Calculated properties

| crystal | symmetry | functional | result |
|---|---|---|---|
| C11H9AgClN3S | P-1 | r2SCAN+rVV10 | hydrogen 1s occupation number per atom 0.7; VBM-referenced center of mass of the occupied H 1s partial DOS -6.26 eV; sulfur 3p occupation number per atom 3.8; VBM-referenced center of mass of the occupied S 3p partial DOS -3.92 eV; chlorine 3p occupation number per atom 5.7; VBM-referenced center of mass of the occupied Cl 3p partial DOS -1.96 eV |
| Ca₂Ni₃ZnGe₄ | #115 | r²SCAN | ⟨q_Bader⟩(Ca) 1.39 e; ⟨q_Bader⟩(Ni) -0.44 e; ⟨q_Bader⟩(Zn) 0.10 e; ⟨q_Bader⟩(Ge) -0.39 e |